Formula & Space group & Functional & Result \\
\hline
monoclinic ordered Y3Ta0.5Nb0.5O7 & C2/m & GGA-PBE & unit cell volume (44 atoms) 589.3 Å³ \\
monoclinic ordered BaAgCuSe0.5S1.5 & Cm & r2SCAN meta-GGA & volume of the unit cell (20 atoms) 453.0 Å³ \\
monoclinic lanthanum yttriate & C2/m & optB88-vdW & unit-cell volume (Z = 4) 302.5 Å³; volume per atom 15.12 Å³ \\
tetragonal K2PbSnI6 & P4/mmm & GGA-PBE & cell volume 505.6 Å³; number of formula units Z 1 \\
MnP-type nickel monosilicide & Pnma & PET-OMAD-S (machine-learned potential) & cell volume 94.61 Å³; number of formula units Z 4; volume per atom 11.83 Å³ \\
cubic Co2BeSi & Fm-3m & r2SCAN meta-GGA & unit cell volume (16 atoms) 150.1 Å³ \\
monoclinic Gd2Ag2Ge3 & P21/m & PBE+U & unit cell volume (14 atoms) 295.8 Å³ \\
chalcopyrite silver gallium diselenide & - & PET-OMat-S (machine-learned potential) & unit cell volume 412.7 Å³; number of formula units Z 4 \\
trigonal KCo4Si8 & P-3m1 & r2SCAN meta-GGA & conventional cell volume 196.8 Å³; number of atoms in the cell 13 \\
orthorhombic PbCu2O3 & Pmmn & HSE06 hybrid DFT & unit cell volume 208.1 Å³; number of atoms in the cell 12 \\
trigonal Ta2TiV2N5 & P3m1 & r2SCAN meta-GGA & volume of the conventional unit cell (Z = 1) 97.08 Å³ \\
monoclinic sodium technetate(VII) & P21/c & r2SCAN+rVV10 & cell volume V (24 atoms) 353.5 Å³; volume per atom 14.73 Å³ \\
fluorite-type PtSn2 & Fm-3m & SCAN & volume of the conventional unit cell 264.1 Å³; number of atoms in the cell 12 \\
monoclinic ordered W0.5Mo0.5Se2 & P21/m & SevenNet-l3i5+D3(BJ) (machine-learned potential) & unit cell volume 246.1 Å³; number of atoms in the cell 12 \\
monoclinic ordered W0.6Mo0.4S1.2Se0.8 & Cm & PET-OMat-S+D3(BJ) (machine-learned potential) & unit-cell volume 554.0 Å³; number of atoms in the cell 30; volume per atom 18.47 Å³ \\
rhombohedral Ga4Al12GeAs15 & R3m & r2SCAN meta-GGA & unit-cell volume (hexagonal axes, 96 atoms) 2201 Å³ \\
orthorhombic LiSr2AlSn2 & Pmc21 & GGA-PBE & unit cell volume (Z = 2) 334.2 Å³ \\
rhombohedral CoAgBi6 & R-3 & DFT-LDA & unit cell volume (hexagonal axes, Z = 3) 635.2 Å³; volume per atom 26.46 Å³ \\
tetragonal Li2PdH2 & I4/mmm & r2SCAN meta-GGA & unit cell volume (Z = 2) 97.90 Å³ \\
hexagonal TbCuGe & P63mc & r2SCAN meta-GGA & conventional cell volume 114.6 Å³; number of atoms in the cell 6; volume per atom 19.10 Å³ \\
triclinic In2SnO5 & P-1 & r2SCAN+rVV10 & unit cell volume 393.6 Å³; number of formula units Z 4 \\
rhombohedral RuCo2PtSi8 & R3m & GGA-PBE & volume of the conventional unit cell (hexagonal axes, Z = 3) 512.4 Å³ \\
trigonal V2WCN2 & P3m1 & GGA-PBEsol & unit cell volume (Z = 1) 54.57 Å³ \\
tetragonal BaGaAlTe4 & P4/nbm & MS1 & unit cell volume (Z = 2) 509.5 Å³ \\